Computed values

Task: estimate the revPBE result for otavite (CdCO3).
Answer: volume of the conventional unit cell (hexagonal axes) 372.9 Å³ and number of formula units Z 6

Task: estimate the hybrid DFT (HSE06) result for alpha-Ga2O3 (space group #167).
Answer: volume of the conventional unit cell (hexagonal axes, 30 atoms) 288.9 Å³

Q: What does DFT (PBEsol) give for Hg3Sn3Se4Te2 (space group C2/m)?
A: The volume of the conventional unit cell (24 atoms) is 625.3 Å³ and the volume per atom is 26.06 Å³.

Q: What does r2SCAN+rVV10 give for SrSiAsP (space group #24)?
A: The volume of the conventional unit cell is 381.9 Å³, the number of atoms in the cell is 16 and the volume per atom is 23.87 Å³.

Q: What does PET-OMat-S (machine-learned potential) give for Zn4TeSSe2 (space group Cm)?
A: The volume of the conventional unit cell (32 atoms) is 772.7 Å³ and the volume per atom is 24.15 Å³.

Task: estimate the DFT (r2SCAN) result for Hf5Zr4C (space group #194).
Answer: volume of the conventional unit cell (20 atoms) 421.8 Å³

Task: estimate the MACE-MPA-0 (machine-learned potential) result for ordered Hf0.5Ti0.5Si (space group #65).
Answer: volume of the conventional unit cell (8 atoms) 129.2 Å³

Task: estimate the DFT (PBEsol) result for CoNiBe2 (space group Fm-3m).
Answer: volume of the conventional unit cell 135.7 Å³ and number of formula units Z 4

Q: What does PET-OMat-S (machine-learned potential) give for La2Cu4As2P (space group #20)?
A: The volume of the conventional unit cell (36 atoms) is 685.2 Å³.

Task: estimate the vdW-DF2 result for Cu7Sn (space group #225).
Answer: volume of the conventional unit cell 461.2 Å³ and number of formula units Z 4

Task: estimate the r2SCAN+U result for CeSiBO5 (space group P31).
Answer: volume of the conventional unit cell (24 atoms) 272.9 Å³ and volume per atom 11.37 Å³

Task: estimate the r2SCAN+U result for CoHfF6 (space group #149).
Answer: volume of the conventional unit cell (Z = 1) 107.6 Å³

Task: estimate the hybrid DFT (HSE06) result for V2Se3 (space group R-3c) (remark: not the ground state; doubtful).
Answer: volume of the conventional unit cell (hexagonal axes, Z = 6) 551.5 Å³ and volume per atom 18.38 Å³

Q: What does DFT (LDA) give for Na2SO4-V?
A: The volume of the conventional unit cell (56 atoms) is 667.8 Å³ and the volume per atom is 11.92 Å³.

Q: What does DFT (PBEsol) give for Cs4PdPtH4 (space group #65)?
A: The volume of the conventional unit cell is 503.3 Å³ and the number of atoms in the cell is 20.

Q: What does RPBE give for hexagonal PtPb?
A: The volume of the conventional unit cell (4 atoms) is 95.24 Å³ and the volume per atom is 23.81 Å³.

Task: estimate the DFT (r2SCAN) result for Ti9O2N8 (space group #12).
Answer: volume of the conventional unit cell 373.2 Å³ and number of formula units Z 2

Task: estimate the mBEEF result for W3MoC4 (space group #35).
Answer: volume of the conventional unit cell 163.5 Å³ and number of formula units Z 2

Task: estimate the DFT (PBE) result for Pb2ZnSSe2 (space group #119).
Answer: volume of the conventional unit cell (Z = 2) 393.8 Å³ and volume per atom 32.81 Å³

Q: What does PET-OMAD-S (machine-learned potential) give for Ca4In (space group #87)?
A: The volume of the conventional unit cell is 357.4 Å³ and the number of formula units Z is 2.

Q: What does r2SCAN+rVV10 give for NbPd3Te3 (space group Pmmn)?
A: The volume of the conventional unit cell is 309.7 Å³ and the number of formula units Z is 2.

Q: What does DFT (PBEsol) give for NaGa4 (space group #139)?
A: The volume of the conventional unit cell (Z = 2) is 195.3 Å³.

Q: What does DFT (r2SCAN) give for BiSbO4 (space group #88)?
A: The volume of the conventional unit cell is 327.0 Å³ and the number of atoms in the cell is 24.

Task: estimate the CHGNet 0.3.0 (machine-learned potential) result for HfZrW2P4 (space group #25).
Answer: volume of the conventional unit cell 130.2 Å³, number of atoms in the cell 8 and volume per atom 16.27 Å³

Q: What does DFT (PBEsol) give for Zn3Ga (space group #2)?
A: The volume of the conventional unit cell (Z = 1) is 60.43 Å³.

Q: What does vdW-DF-cx give for CoPt2Te4 (space group Fd-3m)?
A: The volume of the conventional unit cell is 1300 Å³ and the number of formula units Z is 8.

Q: What does r2SCANh give for hexagonal LuMnO3 (space group #185)?
A: The volume of the conventional unit cell is 355.5 Å³ and the number of formula units Z is 6.

Q: What does DFT (r2SCAN) give for V5IrSi2 (space group #115)?
A: The volume of the conventional unit cell (Z = 1) is 102.2 Å³ and the volume per atom is 12.77 Å³.

Task: estimate the r2SCAN+rVV10 result for Sr2YbNbO6 (space group P21/c).
Answer: volume of the conventional unit cell 274.0 Å³ and number of formula units Z 2

Task: estimate the DFT (r2SCAN) result for Sr2Ag3In2 (space group #63).
Answer: volume of the conventional unit cell (28 atoms) 745.4 Å³ and volume per atom 26.62 Å³

Q: What does DFT (LDA) give for ScAgSe2 (space group #164)?
A: The volume of the conventional unit cell is 80.22 Å³, the number of atoms in the cell is 4 and the volume per atom is 20.05 Å³.

Q: What does DFT (r2SCAN) give for Rh3Fe (space group #194) (remark: doubtful)?
A: The volume of the conventional unit cell is 108.3 Å³ and the number of formula units Z is 2.